Calculations on AgMnF3 (Pnma) with DFT (r2SCAN) yield a D_calc of 5.44 g/cc, an energy relative to competing phases of 67 meV per atom and a cohesive energy (E_coh) of 3.95 eV per atom.